formula	space group	method	remark	M_tot per f.u. [Bohr magnetons]
Zn(OH)2	P212121	HSE06+D3	-	0.00
Y3Co2Ga9	Immm	r2SCAN	-	0.00
InBF4	P-43m	r2SCAN+rVV10	-	0.00
CuPd2WTe4	P-42m	r2SCAN+rVV10	-	0.00
NiTiTe3	P63mc	r2SCAN+rVV10	the magnetic order is undecided	0.00
CsMgVI6	C2	r2SCAN+U+rVV10	-	2.00
Ba4CeMn3O12	R-3m	r2SCAN+U	-	0.00
ZrVGe2	Cmcm	r2SCAN	-	0.00
MnFe2O3	P-4m2	r2SCAN+U	-	0.00
Ce4IrBr5	C2/m	r2SCAN+U	-	6.0
MgF2·4H2O	C2/m	r2SCAN+D3	-	0.00
FeCo2Te4	C2/m	SCAN	another spin order may be lower	2.58